Computed values

Na2(UO2)3(P2O7)2 [P-1, triclinic] was studied in DFT (r2SCAN), where its U 6d PDOS per atom integrated over occupied states equals 1.7, its VBM-referenced center of mass of the occupied U 6d partial DOS equals -3.32 eV, its U 5f PDOS per atom integrated over occupied states equals 2.6, its VBM-referenced center of mass of the occupied U 5f partial DOS equals -1.62 eV, its P 3p PDOS per atom integrated over occupied states equals 1.1 and its VBM-referenced center of mass of the occupied P 3p partial DOS equals -5.26 eV.
Within DFT (r2SCAN), La2Ir2Sn [Immm] is found to have a La 5d PDOS per atom integrated over occupied states of 2.1, a DOS-weighted average of E − EF over occupied La 5d states of -2.58 eV, a La 4f PDOS per atom integrated over occupied states of 0.2, a DOS-weighted average of E − EF over occupied La 4f states of -1.84 eV, an Ir 5d PDOS per atom integrated over occupied states of 8.0 and a DOS-weighted average of E − EF over occupied Ir 5d states of -2.51 eV.
C16H12F3N3O3S [P-1, triclinic] was studied in r²SCAN+rVV10, where its C 2p PDOS per atom integrated over occupied states equals 2.7, its VBM-referenced center of mass of the occupied C 2p partial DOS equals -5.05 eV, its H 1s PDOS per atom integrated over occupied states equals 0.7, its VBM-referenced center of mass of the occupied H 1s partial DOS equals -5.96 eV, its O 2p PDOS per atom integrated over occupied states equals 4.9 and its VBM-referenced center of mass of the occupied O 2p partial DOS equals -2.94 eV.
MgPd9Cu2 [P4/mmm, tetragonal] was studied in DFT (r2SCAN), where its Pd 4d PDOS per atom integrated over occupied states equals 9.4, its DOS-weighted average of E − EF over occupied Pd 4d states equals -2.65 eV, its Cu 3d PDOS per atom integrated over occupied states equals 9.8 and its DOS-weighted average of E − EF over occupied Cu 3d states equals -2.09 eV.
Rb2NiWS4 [Fddd, orthorhombic] was studied in r²SCAN+rVV10, where its Rb 4p PDOS per atom integrated over occupied states equals 6.0, its VBM-referenced center of mass of the occupied Rb 4p partial DOS equals -11.54 eV, its Ni 3d PDOS per atom integrated over occupied states equals 8.8, its VBM-referenced center of mass of the occupied Ni 3d partial DOS equals -1.41 eV, its W 5d PDOS per atom integrated over occupied states equals 4.8 and its S 3p PDOS per atom integrated over occupied states equals 4.7.
Within r²SCAN+U, NaLaCu2F8 [I422, tetragonal] is found to have a La 5d PDOS per atom integrated over occupied states of 0.9, a VBM-referenced center of mass of the occupied La 5d partial DOS of -2.86 eV, a La 4f PDOS per atom integrated over occupied states of 0.2, a VBM-referenced center of mass of the occupied La 4f partial DOS of -2.08 eV, a Cu 3d PDOS per atom integrated over occupied states of 9.1 and a VBM-referenced center of mass of the occupied Cu 3d partial DOS of -2.29 eV.
Ta12O29 [C2/m, monoclinic] was studied in DFT (r2SCAN), where its Ta 5d PDOS per atom integrated over occupied states equals 2.4, its DOS-weighted average of E − EF over occupied Ta 5d states equals -7.25 eV, its O 2p PDOS per atom integrated over occupied states equals 4.9 and its DOS-weighted average of E − EF over occupied O 2p states equals -6.31 eV.
Within DFT (r2SCAN), indium niobate [Cmcm, orthorhombic] is found to have an O 2p PDOS per atom integrated over occupied states of 4.8 and a VBM-referenced center of mass of the occupied O 2p partial DOS of -1.92 eV.
Ba3Ca2Ag2 [C2/m, monoclinic] was studied in DFT (r2SCAN), where its Ba 5p PDOS per atom integrated over occupied states equals 6.0, its DOS-weighted average of E − EF over occupied Ba 5p states equals -14.58 eV, its Ag 4d PDOS per atom integrated over occupied states equals 9.9 and its DOS-weighted average of E − EF over occupied Ag 4d states equals -4.98 eV.
Within DFT (r2SCAN), Ca2TiIr3Ge4 [P-4m2] is found to have a Ti 3d PDOS per atom integrated over occupied states of 2.9, a DOS-weighted average of E − EF over occupied Ti 3d states of -1.69 eV, an Ir 5d PDOS per atom integrated over occupied states of 8.2, a DOS-weighted average of E − EF over occupied Ir 5d states of -2.99 eV, a Ge 4s PDOS per atom integrated over occupied states of 1.5 and a DOS-weighted average of E − EF over occupied Ge 4s states of -9.24 eV.
LaIrGa2 [P21/m] was studied in DFT (r2SCAN), where its La 5d PDOS per atom integrated over occupied states equals 2.1, its DOS-weighted average of E − EF over occupied La 5d states equals -2.81 eV, its La 4f PDOS per atom integrated over occupied states equals 0.2, its DOS-weighted average of E − EF over occupied La 4f states equals -1.84 eV, its Ir 5d PDOS per atom integrated over occupied states equals 8.0 and its DOS-weighted average of E − EF over occupied Ir 5d states equals -2.82 eV.
La2PI2 [P-3m1, trigonal] was studied in r²SCAN+rVV10, where its La 5d PDOS per atom integrated over occupied states equals 2.0, its La 4f PDOS per atom integrated over occupied states equals 0.2, its DOS-weighted average of E − EF over occupied La 4f states equals -2.55 eV, its P 3p PDOS per atom integrated over occupied states equals 3.8, its DOS-weighted average of E − EF over occupied P 3p states equals -2.62 eV and its I 5p PDOS per atom integrated over occupied states equals 5.2.
MnPt2 [I4_1/amd, tetragonal] was studied in DFT (r2SCAN), where its Mn 3d PDOS per atom integrated over occupied states equals 5.5, its DOS-weighted average of E − EF over occupied Mn 3d states equals -3.18 eV, its Pt 5d PDOS per atom integrated over occupied states equals 9.0 and its DOS-weighted average of E − EF over occupied Pt 5d states equals -3.48 eV.
Within r²SCAN+U, Fe3TiSn2(PO4)6 [R3, rhombohedral] is found to have a Fe 3d PDOS per atom integrated over occupied states of 5.6, a VBM-referenced center of mass of the occupied Fe 3d partial DOS of -6.69 eV, a Ti 3d PDOS per atom integrated over occupied states of 1.9, a VBM-referenced center of mass of the occupied Ti 3d partial DOS of -5.02 eV, a Sn 5s PDOS per atom integrated over occupied states of 1.6 and a VBM-referenced center of mass of the occupied Sn 5s partial DOS of -3.96 eV.
La4IrSn [P2_1/m, monoclinic] was studied in DFT (r2SCAN), where its Sn 5s PDOS per atom integrated over occupied states equals 1.4, its DOS-weighted average of E − EF over occupied Sn 5s states equals -6.98 eV, its Sn 5p PDOS per atom integrated over occupied states equals 3.0 and its DOS-weighted average of E − EF over occupied Sn 5p states equals -1.59 eV.
Within DFT (r2SCAN), SrPt3In6 [P21/m] is found to have a Pt 5d PDOS per atom integrated over occupied states of 9.1, a DOS-weighted average of E − EF over occupied Pt 5d states of -3.36 eV, an In 5s PDOS per atom integrated over occupied states of 1.2, a DOS-weighted average of E − EF over occupied In 5s states of -5.62 eV, an In 5p PDOS per atom integrated over occupied states of 2.0 and a DOS-weighted average of E − EF over occupied In 5p states of -3.28 eV.
Cu3Ni4ZrO12 [Im-3, cubic] was studied in r²SCAN+U, where its Cu 3d PDOS per atom integrated over occupied states equals 9.1, its DOS-weighted average of E − EF over occupied Cu 3d states equals -4.25 eV, its Ni 3d PDOS per atom integrated over occupied states equals 8.0, its DOS-weighted average of E − EF over occupied Ni 3d states equals -3.88 eV, its Zr 4d PDOS per atom integrated over occupied states equals 1.7 and its DOS-weighted average of E − EF over occupied Zr 4d states equals -3.81 eV.
Within DFT (r2SCAN), LuThPd2 [Amm2] is found to have a Lu 5d PDOS per atom integrated over occupied states of 1.8, a DOS-weighted average of E − EF over occupied Lu 5d states of -2.30 eV, a Lu 4f PDOS per atom integrated over occupied states of 14, a DOS-weighted average of E − EF over occupied Lu 4f states of -5.28 eV, a Th 6d PDOS per atom integrated over occupied states of 2.8 and a DOS-weighted average of E − EF over occupied Th 6d states of -2.58 eV.
Within DFT (r2SCAN), RuAg2Zn5 [I4/mmm, tetragonal] is found to have a Ru 4d PDOS per atom integrated over occupied states of 8.1, a DOS-weighted average of E − EF over occupied Ru 4d states of -2.13 eV, an Ag 4d PDOS per atom integrated over occupied states of 9.9, a DOS-weighted average of E − EF over occupied Ag 4d states of -5.45 eV, a Zn 3d PDOS per atom integrated over occupied states of 10 and a DOS-weighted average of E − EF over occupied Zn 3d states of -7.76 eV.
Within DFT (r2SCAN), Ca3RhPd2 [Cmmm] is found to have a Rh 4d PDOS per atom integrated over occupied states of 9.0, a DOS-weighted average of E − EF over occupied Rh 4d states of -1.54 eV, a Pd 4d PDOS per atom integrated over occupied states of 9.7 and a DOS-weighted average of E − EF over occupied Pd 4d states of -2.70 eV.
ZnGaON [P1] was studied in DFT (r2SCAN), where its Zn 3d PDOS per atom integrated over occupied states equals 9.9, its DOS-weighted average of E − EF over occupied Zn 3d states equals -6.36 eV, its Ga 4s PDOS per atom integrated over occupied states equals 0.7, its DOS-weighted average of E − EF over occupied Ga 4s states equals -7.84 eV, its Ga 4p PDOS per atom integrated over occupied states equals 0.9 and its DOS-weighted average of E − EF over occupied Ga 4p states equals -5.31 eV.
Within DFT (r2SCAN), SrIrPtAl2 [P4/nmm, tetragonal] is found to have an Ir 5d PDOS per atom integrated over occupied states of 8.3, a DOS-weighted average of E − EF over occupied Ir 5d states of -2.58 eV, a Pt 5d PDOS per atom integrated over occupied states of 9.2, a DOS-weighted average of E − EF over occupied Pt 5d states of -3.77 eV, an Al 3p PDOS per atom integrated over occupied states of 2.2 and a DOS-weighted average of E − EF over occupied Al 3p states of -3.32 eV.
CsCO2F [P2_1/m, monoclinic] was studied in DFT (r2SCAN), where its Cs 5p PDOS per atom integrated over occupied states equals 6.0, its VBM-referenced center of mass of the occupied Cs 5p partial DOS equals -5.57 eV, its C 2p PDOS per atom integrated over occupied states equals 1.5, its VBM-referenced center of mass of the occupied C 2p partial DOS equals -5.43 eV, its O 2p PDOS per atom integrated over occupied states equals 4.7 and its VBM-referenced center of mass of the occupied O 2p partial DOS equals -2.45 eV.
Au4BiSb [F-43m, cubic] was studied in DFT (r2SCAN), where its Au 5d PDOS per atom integrated over occupied states equals 9.7, its DOS-weighted average of E − EF over occupied Au 5d states equals -4.33 eV, its Bi 6s PDOS per atom integrated over occupied states equals 2.0, its DOS-weighted average of E − EF over occupied Bi 6s states equals -10.98 eV, its Bi 6p PDOS per atom integrated over occupied states equals 3.0 and its DOS-weighted average of E − EF over occupied Bi 6p states equals -3.46 eV.